First-principles data

lanthanum orthophosphate (LaPO₄) in P2₁/c, #14 by r2SCAN meta-GGA → energy above the convex hull 0.0 meV atom⁻¹, atomisation energy per atom 6.41 eV atom⁻¹, density 5.03 g/cm3; vs expt.: density = 5.08 g/cm³ (monazite, calculated from cell)
Ta₂Rh₃Ir₃ in Pmmm, #47 by r2SCAN meta-GGA → volume-normalised absorption cross-section of a small spherical particle in water over 400–700 nm 6.0 μm²/μm³, volume-normalised absorption cross-section of a small spherical particle in water over 700–1350 nm 3.6 μm²/μm³
lithium metaborate dihydrate (LiB(OH)₄) in Pbca, #61, at 300 K by r2SCAN meta-GGA → κph 2.9 W/m·K, lattice contribution to thermal conductivity in the isotopically pure limit 3.0 W/m·K, lattice thermal conductivity at a crystallite size of 100 nm 2.4 W/m·K, lattice thermal diffusivity 1.2 mm²/s, isochoric volumetric heat capacity 2.48 MJ/(m³ K)
F4̄3m GaSb (110) on P4₂/nmc ZrO₂ (001), lattice match 2 by r²SCAN+rVV10 → ideal work of separation (W_sep) 0.348 J/m^2, minimum distance across the interface d_min 1.97 Å, interface dipole (ID) -0.140 eV
LiYRuH6 in F-43m by r2SCAN meta-GGA → energy above the convex hull 0.0 meV atom⁻¹, atomisation energy per atom 3.51 eV atom⁻¹, density 4.21 g/cm3
ZrP₂Se₆ in R3, #146 by r2SCAN meta-GGA → density 3.98 g/cm3, E_hull (compound itself excluded from the hull) -12 meV atom⁻¹, atomisation energy per atom 3.68 eV atom⁻¹
ordered Hf₀.₅Zr₀.₅Pd₂In in P6̄m2, #187 by r2SCAN meta-GGA → average QTAIM charge of Hf 1.78 e, average QTAIM charge of Zr 1.73 e, average QTAIM charge of Pd -1.07 e, average QTAIM charge of In 0.38 e
witherite (BaCO3) in Pnma, Na on Ba's site by r²SCAN with HSE06 band edges (remark: further charges may be stable) → 0–0 transition energy for electron capture starting from charge state 0 4.50 eV, Franck–Condon relaxation energy on electron trapping by the 0 charge state 1.14 eV, average phonon energy for electron capture in charge state 0 69 meV, classical electron capture barrier for charge state 0 2.48 eV, emission peak energy for radiative electron capture in charge state 0 3.36 eV, spectral width of the emission at T = 300 K (e⁻ capture, initial q = 0) 0.71 eV
Tl₈Se₃Br₂ in C2/m, #12 by r²SCAN+rVV10 → energy above the convex hull 76 meV atom⁻¹, atomisation energy per atom 2.82 eV atom⁻¹, density 7.75 g/cm3, ΔEf with SOC -0.457 eV atom⁻¹
KTl₂VSe₄ in I4̄2m, #121 by r²SCAN+rVV10 → V 3d-band center vs. VBM (occupied states) -1.70 eV, number of 4p electrons per selenium atom in filled states 4.5, Se 4p-band center vs. VBM (occupied states) -1.65 eV
KNaNdNbO5 in P4/nmm by r2SCAN meta-GGA → maximum polar LO phonon wavenumber 850 1/cm
LaAgTa₂O₇ in I4̄m2, #119 by r2SCAN meta-GGA → static dielectric constant ε0 36.1